formula & symmetry & functional & result \\
\hline
MnAs3 & Im-3 & r2SCAN & conventional cell volume (32 atoms) 662.1 Å³ \\
CaLu2Te4 & C2/m & r2SCAN+rVV10 & unit cell volume 469.3 Å³; number of formula units Z 2 \\
ScCo2BSi & Fmm2 & BEEF-vdW & unit cell volume (20 atoms) 236.1 Å³ \\
Rh2Co4Ni & Imm2 & PET-OMat-S (machine-learned potential) & volume of the unit cell 166.9 Å³; number of formula units Z 2; volume per atom 11.92 Å³ \\
CsCl-type KI & - & PBEsol & unit-cell volume (2 atoms) 75.77 Å³; volume per atom 37.88 Å³ \\
Zn2AsN3 & Cmc2_1 & vdW-DF3-opt1 & volume of the unit cell 279.4 Å³; number of formula units Z 4; volume per atom 11.64 Å³ \\
ZnSnO3 & R3c & PBE & unit cell volume (hexagonal axes, 30 atoms) 352.6 Å³ \\
VCo3 & Pm-3m & WC & conventional cell volume (4 atoms) 41.99 Å³ \\